Computed values

Compound, Space group, Functional, Result
tetragonal Ta2 Zr1, I4/mmm, PET-MAD-S 1.6 (machine-learned potential), volume of the unit cell 119.1 Å³; number of atoms in the cell 6; volume per atom 19.84 Å³
CdV2O4, I41/amd, GGA-PBE, conventional cell volume (Z = 4) 331.0 Å³
β-Nb2N, P-31m, GGA-PBEsol, unit cell volume (9 atoms) 118.1 Å³; volume per atom 13.12 Å³
IrGe, Pnma, HSE, unit-cell volume 122.7 Å³; number of atoms in the cell 8